Calculated properties

CoLaGe3 [I4mm] by DFT-r2SCAN → volume of the conventional unit cell 185.7 Å³, number of atoms in the cell 10, volume per atom 18.57 Å³
TiPdPb [F-43m] by DFT-PBEsol → unit cell volume (12 atoms) 241.6 Å³
CuLaCa2Sr [P4/mmm] by DFT-r2SCAN → volume of the conventional unit cell 193.4 Å³, number of formula units Z 1, volume per atom 38.67 Å³
TiSiC2 [P3m1] by DFT-PBEsol → unit cell volume 45.90 Å³, number of formula units Z 1, volume per atom 11.47 Å³
TiHf2Te2 [I4/mmm] by optB86b-vdW → cell volume 236.0 Å³, number of atoms in the cell 10
Ti4Lu2O11 [C2/c] by DFT-r2SCAN → volume of the conventional unit cell (Z = 4) 788.1 Å³
Ag [Fm-3m] by PET-OMat-S (machine-learned potential) → cell volume 71.45 Å³, number of atoms in the cell 4
Sn6Au2Co [P21/c] by DFT-r2SCAN → unit cell volume (Z = 2) 408.4 Å³
Ni2PtCo3Mn2 [Pmm2] by MACE-MPA-0 (machine-learned potential) → unit-cell volume (Z = 1) 97.56 Å³
KCoAu3C6N6 [C2] by DFT-r2SCAN → unit cell volume 607.9 Å³, number of atoms in the cell 34, volume per atom 17.88 Å³
NbScCS [R3m] by DFT-r2SCAN → unit cell volume (hexagonal axes) 172.6 Å³, number of atoms in the cell 12
Cd2NaFr3F9 [P-3m1] by DFT-r2SCAN → unit cell volume 275.4 Å³, number of atoms in the cell 15, volume per atom 18.36 Å³
Bi2O2Se [I4/mmm] by DFT-PBEsol → conventional cell volume 182.4 Å³, number of formula units Z 2
GaAl2BAs4 [P3m1] by PET-OMAD-S (machine-learned potential) → unit-cell volume (Z = 1) 164.1 Å³
Hf2ZrTi3N6 [C2/m] by DFT-r2SCAN → cell volume 256.1 Å³, number of formula units Z 2, volume per atom 10.67 Å³
InAl2YN4 [P2/m] by PET-OMat-S+D3(BJ) (machine-learned potential) → volume of the unit cell (Z = 1) 86.50 Å³, volume per atom 10.81 Å³